Simulation summary

crystal, space group, case, method, remark, transverse speed of sound in a polycrystal [km/s], elastic Debye temperature [K]
MnMoRh2, P4/mmm, -, DFT (PBEsol), not the ground state, 3.289, 455.6
AlCaInO4, P21/m, -, DFT (PBEsol), -, 3.192, 464.2
ErNiGa5, P4/mmm, on the lattice of ScNiGa5, r2SCAN meta-GGA, -, 2.607, 343.6
AgInPdPt, Pmmm, -, DFT (PBEsol), -, 2.169, 286.0
Cd2HgSSe2, Cm, -, HSE06 hybrid DFT, -, 1.676, 185.0
Ge8PbSn3, Cm, -, MACE-MPA-0 (machine-learned potential), -, 1.891, 209.1
Ba3CaBiTe2Br, Immm, -, DFT (PBEsol), -, 1.774, 173.1
BiIn2P, P-4m2, -, PET-OMAD-S (machine-learned potential), -, 1.633, 173.5
Zn3STe2, P1, -, Stillinger-Weber (force field), doubtful: it relaxed to a cell whose proportions differ from the given one's by over 8%, 2.144, 249.9
Ag2LaSe6Sr2Y, Cm, -, DFT (PBEsol), -, 2.073, 232.5
Fe2MgY3, P4/mmm, -, r2SCAN meta-GGA, doubtful: it relaxed to a cell whose proportions differ from the given one's by over 8%, 2.560, 294.7
CdIn4MgO8, F-43m, -, PET-MAD-S 1.6 (machine-learned potential), -, 2.821, 397.8